Simulation summary

Rh$_5$Zn$_2$Sn (I4/mmm, tetragonal) by DFT (r2SCAN) → cell volume (16 atoms) 227.4 Å³, volume per atom 14.21 Å³